Simulation summary

We ran HSE06 hybrid DFT on the point defect Cuᵢ in O₀.₆Ga₀.₄ glass (site-averaged) (remark: this method failed its lab check; a learned potential made the glass; only 1 of 6 sites gave a value) and found that its effective correlation energy U (charge +1) is 2.93 eV and its effective correlation energy U (charge 0) is -1.85 eV.
We ran HSE06 hybrid DFT on the point defect V_Ga in O₀.₅₇₁₄In₀.₁₄₂₉Ga₀.₁₄₂₉Zn₀.₁₄₂₉ glass (site-averaged) (remark: this method failed its lab check; a learned potential made the glass) and found that its effective correlation energy U (charge -2) is -0.54 eV.